Within r²SCAN, orthorhombic ordered Sr<sub>0.5</sub>Ca<sub>0.5</sub>Au<sub>2</sub> (Immm) (remark: metallic, and in good metals electrons carry most of the heat) is found to have a bulk over shear modulus of 3.26, a longitudinal sound speed of 2.89 km/s, a transverse sound speed of 1.35 km/s, a mean sound speed of 1.52 km/s, a Debye temperature of 157 K and a minimum lattice thermal conductivity of 0.37 W/(m K).